- triclinic C$_{18}$H$_{20}$N$_{4}$O$_{8}$ (space group #2): r2SCAN+rVV10 energy above hull 185 meV/atom, cohesive energy 4.95 eV/atom, density 1.55 g/cm³